DFT results

| Compound | Space group | System | Method | Calculated energy band gap [eV] | lab value |
|---|---|---|---|---|---|
| AuRh3 | P-6m2 | - | LDA | 0.00 | - |
| alpha-AgSbS2 | C2/c | - | GW (G₀W₀@r2SCAN) | 2.27 | band gap 1.7 eV (miargyrite) |
| SrTl2O2 | R-3m | 2D sheet, 2-layer | HISS | 2.95 | - |
| UOCl4 | I4/m | - | HSE06 | 2.86 | - |
| Nb2Se | P4/nmm | +2% biaxial strain parallel to (001), zero out-of-plane strain | LDA | 0.00 | - |
| MgCu2SiSe4 | Pmn21 | - | HSE06 | 2.12 | - |
| Ir5Cu | P4/mmm | - | PBEsol+SOC | 0.00 | - |
| BaSrIr2Rh4In8 | P2/m | - | r2SCAN+SOC | 0.00 | - |
| TaSe4 | P4/mcc | - | MN12-SX | 0.00 | - |
| MgVB14 | Imma | - | r2SCAN | 0.00 | - |
| V2CGe MAX phase | - | (11-20) facet, 4.5 Å thick film | HSE06 | 0.00 | bulk V2CGe (MAX phase, P63/mmc): band gap 0 eV (a metal, no gap) |
| CuAuAl2S4 | I-4 | - | HSE06 | 2.53 | - |
| Ca2SnSe4 | Pbam | (010) facet, 11.7 Å thick film | HSEsol | 1.31 | - |
| calcite CaCO3 | R-3c | at 5 GPa | HSE06 | 7.19 | - |
| La2Pd6B | P-3m1 | (0001) surface, 5.3 Å film | HSE12s | 0.00 | - |
| V4W4Cr | I4/mmm | - | r2SCAN | 0.00 | - |
| CaHfSiGeO7 | P1 | - | vdW-DF2 | 4.52 | - |
| TiMnGa5 | P4/mmm | - | r2SCAN | 0.00 | - |
| Zr6Co2Pd | Immm | - | r2SCAN | 0.00 | - |
| SnSiS4 | I-4 | - | LDA | 2.17 | - |
| TiCo5 | Cm | +1.5% biaxial strain parallel to (010), zero out-of-plane strain | PBEsol | 0.00 | - |
| Rb2SeBr2Cl4 | I4/mmm | - | HSE06 | 2.58 | - |
| AgCoF3 | R-3c | - | HSE06 | 3.03 | - |
| Ba3La6CoRu2 | P-31m | - | vdW-DF-cx | 0.00 | - |